{"formula": "MnSeO5", "sg": "C2/c", "xc": "r²SCAN", "remark": "other calculations of this phase find no net moment", "magnetic moment per formula unit [μB]": 3.00}
{"formula": "TiPtCu2", "sg": "P42/mnm, no. 136", "xc": "r²SCAN", "magnetic moment per formula unit [μB]": 0.00}